Formula & Symmetry & Functional & Result \\
\hline
Ga4AsP3 & Amm2, orthorhombic & PET-OMat-S+D3(BJ) (machine-learned potential) & unit cell volume 351.9 Å³; number of formula units Z 2 \\
Cu2PtCl6 & R-3 & r²SCAN+rVV10 & conventional cell volume (hexagonal axes) 564.3 Å³; number of atoms in the cell 27; volume per atom 20.90 Å³ \\
Sn4GeTe5 & I4, tetragonal & PET-OMAD-S (machine-learned potential) & unit cell volume (20 atoms) 600.3 Å³; volume per atom 30.02 Å³ \\
perovskite NdCrO3 & - & r²SCAN & cell volume V (Z = 4) 230.0 Å³; volume per atom 11.50 Å³ \\